DFT results

crystal & symmetry & theory & remark & result \\
\hline
trigonal SnPtS$_{2}$Te$_{2}$ & P3m1 & rVV10 & doubtful: it relaxed to a cell whose proportions differ from the given one's by over 8% & unit cell volume (6 atoms) 153.7 Å³ \\
monoclinic La$_{2}$IrSi$_{2}$ & C2/m & r2SCAN meta-GGA & - & unit cell volume (Z = 4) 467.8 Å³; volume per atom 23.39 Å³ \\
tetragonal SrTiO$_{3}$ & P4mm & PBE+U & - & unit cell volume 61.97 Å³; number of atoms in the cell 5 \\
rhombohedral CdGaAsS & R3m & r2SCAN meta-GGA & - & unit cell volume (hexagonal axes) 287.0 Å³; number of formula units Z 3 \\
cubic Li$_{6}$CdCl$_{8}$ & Fm-3m & PET-MAD-S 1.6 (machine-learned potential) & - & unit cell volume 1113 Å³; number of atoms in the cell 60 \\
hexagonal VW$_{2}$N$_{3}$ & P-6m2 & DFT (PBEsol) & - & unit cell volume (Z = 1) 57.39 Å³ \\
tetragonal MnPdNi$_{6}$ & P4/mmm & DFT (PBE) & - & unit cell volume (Z = 1) 94.08 Å³ \\
orthorhombic Ti$_{2}$BO & Cmcm & r2SCAN meta-GGA & - & unit cell volume 160.0 Å³; number of formula units Z 4; volume per atom 10.00 Å³ \\
cubic HgTe & F-43m & DFT (PBEsol) & - & unit cell volume 278.2 Å³; number of formula units Z 4 \\
trigonal Pb$_{2}$H$_{3}$Cl & P-3m1 & PET-OMat-S (machine-learned potential) & - & unit cell volume (Z = 1) 102.8 Å³ \\
orthorhombic BaLuCuS$_{3}$ & Cmcm & r2SCAN meta-GGA & - & unit cell volume (Z = 4) 538.0 Å³ \\
Sc2Fe3Co & R-3m & DFT (PBE) & - & unit cell volume (hexagonal axes, Z = 3) 255.1 Å³ \\
monoclinic LuTaO$_{4}$ & C2/m & r²SCAN+D3(BJ)-ATM & - & unit cell volume (24 atoms) 351.9 Å³; volume per atom 14.66 Å³ \\
L12 NiPd$_{3}$ & - & DFT (PBE) & - & unit cell volume 57.48 Å³; number of formula units Z 1 \\
orthorhombic Sn$_{2}$ZnO$_{3}$ & Cmm2 & PBE+D3(BJ) & - & unit cell volume 409.4 Å³; number of formula units Z 4 \\
In3Ga3P4Sb2 & Cm & vdW-DF & - & unit cell volume (24 atoms) 678.1 Å³ \\